Simulation summary

At the r²SCAN+rVV10 level, C11H14Ag2I3NS2 in P-1 shows a ratio of bulk modulus to shear modulus of 2.45, a longitudinal sound velocity of 2.57 km/s, a transverse wave speed cT of 1.32 km/s, a mean acoustic wave velocity of 1.48 km/s, a Debye temperature of 185 K and a minimal lattice thermal conductivity (k_min) of 0.51 W/(m K).
At the r2SCAN level, Ra2LuIrO6 in No. 225 shows a cell volume per atom of 15 Å^3/atom.
At the r²SCAN+rVV10 level, Rb2S2 in Immm shows a stiffness coefficient c11 of 23.5 GPa, a stiffness coefficient c12 of 12.0 GPa, a stiffness coefficient c13 of 10.8 GPa, a stiffness coefficient c22 of 24.0 GPa, a stiffness coefficient c23 of 17.7 GPa and a stiffness coefficient c33 of 30.0 GPa.
According to r²SCAN+U, CoFe3Sb2(PO4)6 in R3 has a dNN(P–O) of 1.51 angstrom, a dNN(Co–O) of 1.86 angstrom, a dNN(Fe–O) of 1.88 angstrom and a dNN(Sb–O) of 2.04 angstrom.
At the r²SCAN+rVV10 with HSE06 band edges level, tetragonal Cu2ZnGeTe4(100) on a tetragonal AgAlSe2(101) substrate shows a VBO (film − the substrate) of 1.15 eV and a CBO (film − the substrate) of -0.78 eV.
According to r²SCAN+rVV10, C13H10F2N2O3 in P-1 has an E_f of -0.4 eV per atom.
According to r²SCAN with spin–orbit coupling, SrAu2SnS4 in No. 23 (remark: The undoped crystal's own electrons and holes change the coefficient by 10 μV/K or more up to 10¹⁸ per cm³ at 900 K, and the second set's often at heavier doping and lower temperature too. Those values hang on the gap, and on giving electrons and holes the same relaxation time. r2SCAN usually makes a gap too narrow. HSE06 gives these bands a gap of 1.50 eV) has a thermoelectric power of the undoped crystal parallel to the a axis at 600 K of -644 μV K⁻¹, a thermoelectric power of the undoped crystal parallel to the a axis at 900 K of -409 μV K⁻¹, an intrinsic b-axis thermopower at 600 K of -164 μV K⁻¹, an intrinsic b-axis thermopower at 900 K of -72 μV K⁻¹, an undoped c-axis Seebeck coefficient at 600 K of 289 μV K⁻¹ and an undoped c-axis Seebeck coefficient at 900 K of 264 μV K⁻¹.
At the HSE06 level, TlMgVCl6 in No. 15 shows a largest absolute integrated magnetization in any V atomic sphere of 1.75 μB.
At the r²SCAN+rVV10 shifted to the HSE06 gap level, CuCr(NH3)4O4 in No. 15 shows a refractive index n for 589 nm light polarised at 54° to the c axis of 1.83, a refractive index n along [010] at λ = 589 nm of 1.87 and a refractive index n at 35° from [100] (λ = 589 nm) of 1.90.
According to r²SCAN0, Al9Si2O16(BO3) in No. 31 has a net magnetic moment μ of 0.0 Bohr magnetons per atom.
According to HSE06, InAl2N3 in No. 36 has a computed minimum direct band gap of 3.55 eV, a computed Eg (with SOC) of 3.55 eV, a ρ_calc of 4.94 g/cm^3 and a formation energy ΔEcp relative to the most competing phases of 34 meV atom⁻¹.
According to r2SCAN, La2Ni2Cu3 in No. 12 has a volume-normalised absorption cross-section of a small spherical particle in water over 400–700 nm of 17 μm²/μm³ and a volume-normalised absorption cross-section of a small spherical particle in water over 700–1350 nm of 5.2 μm²/μm³.
According to r²SCAN+rVV10 shifted to the HSE06 gap, RhSeBr in C2/m has a computed absorption threshold measured from the band-gap energy of 0.25 eV, a direct optical absorption onset E_onset at 10 μm⁻¹ of 2.36 eV, a direct contribution to the absorption coefficient at 589 nm of 4.2 per μm and a photovoltaic efficiency limit of a 0.5 μm film from direct optical transitions of 21.0 %.
According to HISS, Y2AuPd3 in No. 99 has a computed band gap of 0.0 eV.
According to r2SCAN, Ti2FeNi9 in P4/mmm has a principal EFG component Vzz at the Ti site of 0.13 ×10²¹ V/m², a Ti-site field-gradient asymmetry parameter of 0.00, a Ti quadrupolar coupling constant CQ (absolute value) of 0.782 MHz, a highest zero-field quadrupole resonance frequency of the Ti nuclei of 0.168 MHz, a principal EFG component Vzz at the Fe site of -0.28 ×10²¹ V/m² and a Fe-site field-gradient asymmetry parameter of 0.00.
At the HSE06 level, Ga(NH3)2F3 in No. 12 shows a computed minimum direct band gap of 7.64 eV.